Calculated properties

As measured, NbTe2 (C2/m) has a Sommerfeld coefficient of 3 mJ/(mol K²). At the PBEsol+DMFT level, niobium ditelluride (NbTe2) (space group #160) shows an electronic heat capacity coefficient γ of 9.072 mJ/(mol K²).
According to PBEsol+DMFT, Cu1 Ni2 Ru3 (space group #99) (on the lattice of Co3Ni2Cu) has an electronic heat capacity coefficient γ of 18.768 mJ/(mol K²).